{"formula": "LaV3O6", "sg": "P21/c", "xc": "r2SCAN+U", "theoretical density [g/cm³]": 5.56, "decomposition energy (negative if stable) [meV atom⁻¹]": 28}
{"formula": "Mg5Pd4Pt", "sg": "P4/mmm, tetragonal", "xc": "DFT-r2SCAN", "remark": "elastically unstable", "theoretical density [g/cm³]": 7.88}
{"formula": "Ni6O5(OH)2", "sg": "R-3m", "xc": "r2SCAN+U+rVV10", "theoretical density [g/cm³]": 6.07, "decomposition energy (negative if stable) [meV atom⁻¹]": 12}
{"formula": "amorphous B50Si50 oxynitride with 8% N", "xc": "r2SCAN+rVV10", "remark": "a learned potential made the glass", "density (d) [g/cm³]": 2.104, "Young modulus [GPa]": 46.5, "average number of nearest neighbors per cation": 3.46, "average bond length d_avg [angstrom]": 1.521, "formation energy E_f [eV per atom]": -2.59}
{"formula": "Ni2Ge3O8", "sg": "P21/c", "xc": "r2SCAN+U", "theoretical density [g/cm³]": 5.37, "decomposition energy (negative if stable) [meV atom⁻¹]": 124}
{"formula": "LiBC7", "sg": "Pnma, orthorhombic", "xc": "DFT-r2SCAN", "theoretical density [g/cm³]": 2.03, "cohesive energy per atom [eV per atom]": 6.86}
{"formula": "Cu2MgSnTe4", "sg": "I-4, tetragonal", "xc": "r2SCAN+rVV10", "theoretical density [g/cm³]": 5.50, "decomposition energy (negative if stable) [meV atom⁻¹]": 30, "cohesive energy per atom [eV per atom]": 3.30}
{"formula": "WAs2O7", "sg": "P21/c, monoclinic", "xc": "DFT-r2SCAN", "theoretical density [g/cm³]": 5.18, "decomposition energy (negative if stable) [meV atom⁻¹]": 69, "cohesive energy per atom [eV per atom]": 4.96}
{"formula": "Mg2MnWN4", "sg": "P-1", "xc": "DFT-r2SCAN", "theoretical density [g/cm³]": 7.50, "decomposition energy (negative if stable) [meV atom⁻¹]": 154, "cohesive energy per atom [eV per atom]": 5.03, "total density of states (TDOS) at E_F [per eV per atom]": 0.17}
{"formula": "amorphous Bi59Hf22Nb19 oxide", "xc": "r2SCAN+rVV10", "remark": "a learned potential made the glass", "density (d) [g/cm³]": 7.996, "Young modulus [GPa]": 64.461, "average number of nearest neighbors per cation": 5.616, "average bond length d_avg [angstrom]": 2.192, "formation energy E_f [eV per atom]": -2.271}
{"formula": "amorphous Si70Zr21B9 oxynitride with 16% N", "xc": "r2SCAN+rVV10", "remark": "a learned potential made the glass", "mass per unit volume [g/cm³]": 2.99}
{"formula": "ZnGa2S4", "sg": "P-42m, tetragonal", "xc": "r2SCAN+rVV10", "theoretical density [g/cm³]": 3.87, "decomposition energy (negative if stable) [meV atom⁻¹]": 7, "cohesive energy per atom [eV per atom]": 3.73, "experiment": "ZnGa2S4 (thiogallate, I-4): density = 3.8 g/cm³"}
{"formula": "Pd3Ge", "sg": "I4/mmm", "xc": "DFT-r2SCAN", "theoretical density [g/cm³]": 11.04, "cohesive energy per atom [eV per atom]": 4.36, "total density of states (TDOS) at E_F [per eV per atom]": 0.349}
{"formula": "RhSbTeO6", "sg": "Cc, monoclinic", "xc": "r2SCAN+rVV10", "theoretical density [g/cm³]": 6.99, "decomposition energy (negative if stable) [meV atom⁻¹]": 63, "cohesive energy per atom [eV per atom]": 4.36}
{"formula": "NaRh3B", "sg": "P6/mmm, hexagonal", "xc": "DFT-r2SCAN", "theoretical density [g/cm³]": 8.203, "average nearest-neighbor distance ⟨d_NN⟩ [angstrom]": 2.236, "a [angstrom]": 5.440, "c [angstrom]": 5.411, "⟨d_NN⟩ (Rh site, 2-fold coordination) [angstrom]": 2.119}
{"formula": "Ru2P2S", "sg": "Pnnm, orthorhombic", "xc": "r2SCAN+rVV10", "theoretical density [g/cm³]": 6.23, "decomposition energy (negative if stable) [meV atom⁻¹]": 276, "cohesive energy per atom [eV per atom]": 5.17, "total density of states (TDOS) at E_F [per eV per atom]": 0.38}
{"formula": "NiZn2", "sg": "Pnma", "xc": "DFT-r2SCAN", "theoretical density [g/cm³]": 8.55, "decomposition energy (negative if stable) [meV atom⁻¹]": 35, "cohesive energy per atom [eV per atom]": 2.72, "total density of states (TDOS) at E_F [per eV per atom]": 0.43}
{"formula": "PaSb", "sg": "R-3m, rhombohedral", "xc": "r2SCAN+rVV10", "theoretical density [g/cm³]": 9.88, "decomposition energy (negative if stable) [meV atom⁻¹]": 42, "cohesive energy per atom [eV per atom]": 5.40, "total density of states (TDOS) at E_F [per eV per atom]": 0.26}
{"formula": "glassy Hf-La-Sc-O (cation ratio Hf:La:Sc = 83:10:7)", "xc": "r2SCAN+rVV10", "remark": "a learned potential made the glass", "density (d) [g/cm³]": 8.734, "Young modulus [GPa]": 139.326, "average number of nearest neighbors per cation": 6.435, "average bond length d_avg [angstrom]": 2.150, "formation energy E_f [eV per atom]": -3.749}
{"formula": "LiYZrON2", "sg": "P3m1, trigonal", "xc": "r2SCAN+rVV10", "theoretical density [g/cm³]": 5.20, "decomposition energy (negative if stable) [meV atom⁻¹]": 64, "cohesive energy per atom [eV per atom]": 6.29}
{"formula": "ScZr5Be2B10", "sg": "C2/m", "xc": "DFT-r2SCAN", "theoretical density [g/cm³]": 5.41, "decomposition energy (negative if stable) [meV atom⁻¹]": 23, "cohesive energy per atom [eV per atom]": 6.56, "total density of states (TDOS) at E_F [per eV per atom]": 0.22}
{"formula": "amorphous Hf44Al30Ta26 oxide", "xc": "r2SCAN+rVV10", "remark": "a learned potential made the glass", "density (d) [g/cm³]": 7.571, "Young modulus [GPa]": 145.247, "average number of nearest neighbors per cation": 5.740, "average bond length d_avg [angstrom]": 2.004, "formation energy E_f [eV per atom]": -3.379}
{"formula": "amorphous Hf75Y20Si5 oxynitride with 35% N", "xc": "r2SCAN+rVV10", "remark": "a learned potential made the glass", "density (d) [g/cm³]": 8.592, "Young modulus [GPa]": 146.140, "average number of nearest neighbors per cation": 5.943, "average bond length d_avg [angstrom]": 2.155, "formation energy E_f [eV per atom]": -2.974}
{"formula": "AlTi3N5", "sg": "I41/amd", "xc": "DFT-r2SCAN", "theoretical density [g/cm³]": 4.34, "decomposition energy (negative if stable) [meV atom⁻¹]": 138, "cohesive energy per atom [eV per atom]": 6.17, "total density of states (TDOS) at E_F [per eV per atom]": 0.13}
{"formula": "HfZrVSe6", "sg": "R3, rhombohedral", "xc": "rVV10", "theoretical density [g/cm³]": 6.066, "average nearest-neighbor distance ⟨d_NN⟩ [angstrom]": 2.611, "a [angstrom]": 6.405, "c [angstrom]": 18.36, "⟨d_NN⟩ (Se site, 3-fold coordination) [angstrom]": 2.659}
{"formula": "Cu5BO3Se", "sg": "P1, triclinic", "xc": "r2SCAN+rVV10", "theoretical density [g/cm³]": 5.71, "decomposition energy (negative if stable) [meV atom⁻¹]": 103, "cohesive energy per atom [eV per atom]": 4.67, "total density of states (TDOS) at E_F [per eV per atom]": 0.17}
{"formula": "Sc4Hf3O12", "sg": "P-1", "xc": "DFT-r2SCAN", "theoretical density [g/cm³]": 6.83, "decomposition energy (negative if stable) [meV atom⁻¹]": 16, "cohesive energy per atom [eV per atom]": 7.46}
{"formula": "LiTaCoGa", "sg": "F-43m, cubic", "xc": "r2SCAN+rVV10", "theoretical density [g/cm³]": 10.48, "cohesive energy per atom [eV per atom]": 4.77}
{"formula": "Cu2Au3", "sg": "I4/mmm, tetragonal", "xc": "DFT-r2SCAN", "theoretical density [g/cm³]": 15.74, "decomposition energy (negative if stable) [meV atom⁻¹]": -1, "cohesive energy per atom [eV per atom]": 3.66, "total density of states (TDOS) at E_F [per eV per atom]": 0.28}
{"formula": "V2Co", "sg": "I4/mmm", "xc": "DFT-r2SCAN", "theoretical density [g/cm³]": 7.17, "decomposition energy (negative if stable) [meV atom⁻¹]": 78, "cohesive energy per atom [eV per atom]": 4.77, "total density of states (TDOS) at E_F [per eV per atom]": 1.00}
{"formula": "Ba6O", "sg": "R-3", "xc": "r2SCAN+rVV10", "theoretical density [g/cm³]": 4.03, "cohesive energy per atom [eV per atom]": 3.08, "total density of states (TDOS) at E_F [per eV per atom]": 0.715}
{"formula": "α-Tb2S3", "xc": "HSE06+D3", "theoretical density [g/cm³]": 6.63, "decomposition energy (negative if stable) [meV atom⁻¹]": -65, "experiment": "density = 6.35 g/cm³ (orthorhombic)"}